{"compound": "GeRuSe", "space_group": "Pmn21", "method": "r2SCAN", "refractive index for light polarized along the a axis": 4.058, "refractive index for light polarized along the b axis": 4.408, "index of refraction for c-polarized light": 4.694}
{"compound": "ordered GeSe0.75S0.25", "space_group": "Pmn2_1, No. 31", "method": "r2SCAN", "refractive index for light polarized along the a axis": 5.212, "refractive index for light polarized along the b axis": 4.181, "index of refraction for c-polarized light": 4.274}